| compound | space group | case | theory | result |
|---|---|---|---|---|
| Cu5Cr2O2(PO4)4 | C2/m | - | r²SCAN+U | ⟨V_Bader⟩(Cu) 10.4 Å³; ⟨V_Bader⟩(Cr) 7.5 Å³; ⟨V_Bader⟩(P) 2.8 Å³; ⟨V_Bader⟩(O) 13.3 Å³ |
| Pr2NiO4 | P42/ncm | at 300 K | r²SCAN+U | lattice contribution to the thermal conductivity 3.5 W m⁻¹ K⁻¹; isotopically pure lattice thermal conductivity 3.5 W m⁻¹ K⁻¹; κL at 100 nm grain size 2.8 W m⁻¹ K⁻¹; lattice contribution to the thermal diffusivity 1.3 mm²/s; volumetric heat capacity at constant volume 2.58 MJ/(m³ K); Cv-weighted anharmonic phonon linewidth as % of frequency 4.4 |